Calculated properties

crystal, space group, case, functional, remark, result
V₂HfNb₃GeSi₂, Amm2, -, PBEsol+DMFT, -, electronic specific heat coefficient 42.048 mJ/(mol K²)
FeCuZn3, P21/m, -, r2SCAN, -, E_above_hull 68 meV atom⁻¹; E_coh 2.61 eV per atom; total density of states (TDOS) at EF 0.34 per eV per atom; Sommerfeld parameter γ from the bare DOS at EF 3.95 mJ/(mol K²); calculated density 8.15 g/cc
Nb₅BaO₈, P4/m, -, PBEsol+DMFT, -, electronic specific heat coefficient 5.11 mJ/(mol K²)
amorphous Si25Sb7Te68, -, -, r2SCAN+rVV10, a learned potential made the glass, vibrational entropy at 300 K 5.23 k_B per atom; zero-point vibrational energy 27.4 meV atom⁻¹
BaMg2NiIn, P4/mmm, -, r2SCAN, -, E_above_hull 101 meV atom⁻¹; E_coh 2.72 eV per atom; total density of states (TDOS) at EF 0.33 per eV per atom; Sommerfeld parameter γ from the bare DOS at EF 3.85 mJ/(mol K²); calculated density 4.66 g/cc
Sn₃Eu₅H, I4/mcm, -, r2SCAN, -, E_above_hull 0.0 meV atom⁻¹; E_coh 3.34 eV per atom; total density of states (TDOS) at EF 1.14 per eV per atom; Sommerfeld parameter γ from the bare DOS at EF 24.21 mJ/(mol K²); calculated density 6.90 g/cc; heat of formation with spin-orbit effects included -0.793 eV per atom
ReMgBa₂N₄, P2₁/m, -, r2SCAN, -, E_above_hull 30 meV atom⁻¹; E_coh 4.95 eV per atom; total density of states (TDOS) at EF 0.45 per eV per atom; Sommerfeld parameter γ from the bare DOS at EF 8.40 mJ/(mol K²); calculated density 6.59 g/cc; heat of formation with spin-orbit effects included -0.883 eV per atom
CrHfSi, P4/nmm, -, r2SCAN, -, E_above_hull 0.0 meV atom⁻¹; E_coh 5.45 eV per atom; total density of states (TDOS) at EF 0.41 per eV per atom; Sommerfeld parameter γ from the bare DOS at EF 2.88 mJ/(mol K²); calculated density 8.94 g/cc; heat of formation with spin-orbit effects included -0.610 eV per atom
ZnPd₄Ca₂Ge₃, P4̄m2, -, r2SCAN, -, E_above_hull 39 meV atom⁻¹; E_coh 4.07 eV per atom; total density of states (TDOS) at EF 0.47 per eV per atom; Sommerfeld parameter γ from the bare DOS at EF 11.1 mJ/(mol K²); calculated density 7.02 g/cc
MnCo3Ge2, P-3m1, -, "r2SCAN, harmonic, at constant volume", -, CV(298 K) from r2SCAN harmonic phonons 138.0 J/(mol K)
Cu3Ni3Sn2, Pm, -1.2% biaxial strain in the (010) plane, PBEsol+DMFT, -, electronic specific heat coefficient 10.136 mJ/(mol K²)
antiperovskite AuK₃O, -, -, r2SCAN+rVV10, -, vibrational entropy S_vib at T = 50 K 56.5 J/(mol K); vibrational entropy S_vib at T = 100 K 112.5 J/(mol K); vibrational entropy S_vib at T = 200 K 185.0 J/(mol K); vibrational entropy S_vib at T = 298 K 231.5 J/(mol K); vibrational entropy S_vib at T = 600 K 317.0 J/(mol K); vibrational entropy S_vib at T = 1000 K 380.0 J/(mol K)
Be₄CdTe₅, I4̄m2, -, r2SCAN+rVV10, -, molar heat capacity at constant volume at 50 K 75 J/(mol K); molar heat capacity at constant volume at 100 K 129 J/(mol K); molar heat capacity at constant volume at 200 K 188 J/(mol K); molar heat capacity at constant volume at 298 K 216 J/(mol K); molar heat capacity at constant volume at 600 K 240 J/(mol K); molar heat capacity at constant volume at 1000 K 246 J/(mol K)
CoBr₂·2H₂O, C2/m, -, r2SCAN+U+rVV10, -, vibrational entropy S_vib at T = 50 K 29.7 J/(mol K); vibrational entropy S_vib at T = 100 K 76.5 J/(mol K); vibrational entropy S_vib at T = 200 K 152.1 J/(mol K); vibrational entropy S_vib at T = 298 K 207.9 J/(mol K); vibrational entropy S_vib at T = 600 K 321.3 J/(mol K); vibrational entropy S_vib at T = 1000 K 414.0 J/(mol K)
Ni₄PdCo, P3m1, +2.4% uniaxial strain along [11-20], PBEsol+DMFT, -, electronic specific heat coefficient 120.72 mJ/(mol K²)
RhRuZr₆, I4/mmm, -, r2SCAN, -, E_above_hull 38 meV atom⁻¹; E_coh 6.10 eV per atom; total density of states (TDOS) at EF 0.81 per eV per atom; Sommerfeld parameter γ from the bare DOS at EF 15.28 mJ/(mol K²); calculated density 7.73 g/cc
(001)-oriented PtCo surface, P4/nmm, 7.2 Å film, PBEsol+DMFT, -, electronic specific heat coefficient 42.76 mJ/(mol K²)
La3SbAs2, Immm, -, r2SCAN+rVV10, -, E_above_hull 24 meV atom⁻¹; E_coh 5.31 eV per atom; total density of states (TDOS) at EF 0.05 per eV per atom; Sommerfeld parameter γ from the bare DOS at EF 0.66 mJ/(mol K²); calculated density 6.10 g/cc; heat of formation with spin-orbit effects included -1.709 eV per atom
CaPt2Zn9, I41/amd, -, r2SCAN, -, E_above_hull 10 meV atom⁻¹; E_coh 2.64 eV per atom; total density of states (TDOS) at EF 0.49 per eV per atom; Sommerfeld parameter γ from the bare DOS at EF 13.9 mJ/(mol K²); calculated density 8.88 g/cc; heat of formation with spin-orbit effects included -0.408 eV per atom
Ga₅Co₂Sc₄, P2/m, -, r2SCAN, -, E_above_hull 114 meV atom⁻¹; E_coh 4.10 eV per atom; total density of states (TDOS) at EF 0.51 per eV per atom; Sommerfeld parameter γ from the bare DOS at EF 13.3 mJ/(mol K²); calculated density 5.67 g/cc
Cr₂P₄O₁₃, P2₁/c, -, r2SCAN+U, -, molar heat capacity at constant volume at 50 K 30 J/(mol K); molar heat capacity at constant volume at 100 K 99 J/(mol K); molar heat capacity at constant volume at 200 K 217 J/(mol K); molar heat capacity at constant volume at 298 K 291 J/(mol K); molar heat capacity at constant volume at 600 K 399 J/(mol K); molar heat capacity at constant volume at 1000 K 443 J/(mol K)
MoZrS₂Te₂, P6̄m2, -, PBEsol+DMFT, -, electronic specific heat coefficient 7.236 mJ/(mol K²)
In₂NbTi₃N₂, P3m1, "double counting: fixed, bands: pbesol, kelvin: 600", PBEsol+DMFT at 600 K with a fixed double counting, -, "spectral weight on magnetic ions normalised to the total at the poorer edge of the DMFT energy gap, assigned 0 if there is no gap or a broad band sets it 0.00 %; electronic heat capacity coefficient by DMFT 13.12 mJ/(mol K²)"
BiAg₈Ca₃, R3m, -, r2SCAN, -, E_above_hull 88 meV atom⁻¹; E_coh 2.88 eV per atom; total density of states (TDOS) at EF 0.45 per eV per atom; Sommerfeld parameter γ from the bare DOS at EF 12.6 mJ/(mol K²); calculated density 7.59 g/cc; heat of formation with spin-orbit effects included -0.251 eV per atom